First-principles data

Cd2ZnTe3 in Cc, no. 9 by r²SCAN+rVV10 and r²SCAN (remark: signs depend on the cell's orientation) -> piezo constant e31 -0.04 C m⁻², piezo constant e32 -0.02 C m⁻², piezo constant e33 0.07 C m⁻², piezo constant e35 0.00 C m⁻²
Zn4B6O12S in I-43m, no. 217 by DFT-r2SCAN (remark: signs depend on the cell's orientation) -> piezo constant e14 -0.06 C m⁻²
rubidium tetraphenylborate in I-42m, no. 121 by r²SCAN+rVV10 and r²SCAN (remark: signs depend on the cell's orientation) -> piezo constant e14 0.04 C m⁻², piezo constant e36 0.01 C m⁻²
MoSBr in F-43m, no. 216 by DFT-r2SCAN (remark: signs depend on the cell's orientation) -> piezo constant e14 -0.16 C m⁻²
Sn4SeS3 in Pm, no. 6 by r²SCAN+rVV10 and r²SCAN (remark: signs depend on the cell's orientation) -> piezo constant e11 0.17 C m⁻², piezo constant e12 0.07 C m⁻², piezo constant e13 -0.12 C m⁻², piezo constant e15 -0.04 C m⁻², piezo constant e24 0.02 C m⁻², piezo constant e26 0.15 C m⁻²
MgHgS2 in P3m1, no. 156 by DFT-r2SCAN (remark: signs depend on the cell's orientation) -> piezo constant e15 0.27 C m⁻², piezo constant e22 -0.13 C m⁻², piezo constant e31 0.28 C m⁻², piezo constant e33 -0.51 C m⁻²
Hg3S2F2 in I213, no. 199 by DFT-r2SCAN (remark: signs depend on the cell's orientation) -> piezo constant e14 -0.53 C m⁻²
NaLa2(CO3)3F in P-6m2, no. 187 by DFT-r2SCAN (remark: signs depend on the cell's orientation) -> piezo constant e22 -0.56 C m⁻²
Sr6Sc2Al4O15 in C2, no. 5 by DFT-r2SCAN (remark: signs depend on the cell's orientation) -> piezo constant e14 -0.03 C m⁻², piezo constant e16 0.35 C m⁻², piezo constant e21 0.39 C m⁻², piezo constant e22 0.43 C m⁻², piezo constant e23 0.10 C m⁻², piezo constant e25 -0.10 C m⁻²
Ba2TiOF6 in Cc, no. 9 by DFT-r2SCAN (remark: signs depend on the cell's orientation) -> piezo constant e31 0.17 C m⁻², piezo constant e32 -0.04 C m⁻², piezo constant e33 0.63 C m⁻², piezo constant e35 -0.33 C m⁻²
Na3Sr3GaAs4 in P63mc, no. 186 by r²SCAN+rVV10 and r²SCAN (remark: signs depend on the cell's orientation) -> piezo constant e15 -0.02 C m⁻², piezo constant e31 0.20 C m⁻², piezo constant e33 -0.44 C m⁻²
TeSe2 in C2 by r²SCAN+rVV10 and r²SCAN (remark: signs depend on the cell's orientation) -> piezo constant e14 0.02 C m⁻², piezo constant e16 0.52 C m⁻², piezo constant e21 0.42 C m⁻², piezo constant e22 -1.63 C m⁻², piezo constant e23 -0.37 C m⁻², piezo constant e25 0.34 C m⁻²
copper aluminum ditelluride in I-42d, no. 122 by r²SCAN+rVV10 and r²SCAN (remark: signs depend on the cell's orientation) -> piezo constant e14 -0.03 C m⁻², piezo constant e36 -0.02 C m⁻²
CaLaCrMoO6 in Pc, no. 7 by r²SCAN+U and HSE06 (remark: signs depend on the cell's orientation) -> piezo constant e11 0.17 C m⁻², piezo constant e12 -0.17 C m⁻², piezo constant e13 -0.18 C m⁻², piezo constant e15 0.01 C m⁻², piezo constant e24 -0.04 C m⁻², piezo constant e26 -0.09 C m⁻²